HSE gives C6H14F2N2O10Sn2 (P-1, triclinic) (pressure: 3 GPa) a calculated electronic band gap of 3.63 eV.
r²SCAN gives AgIrTeO6 (P-31c, trigonal) (300 K) a frequency at 50% cumulative lattice thermal conductivity for 100 nm grains of 61 cm^-1 and a frequency at 90% cumulative lattice thermal conductivity for 100 nm grains of 167 cm^-1.